Compound, Space group, System, Theory, Maximum local magnetic moment (r2SCAN+U+V) [μ_B]
FeCa₂O₃Cl, P4/nmm, element: Fe, r2SCAN+U+V (U and V by linear response), 3.81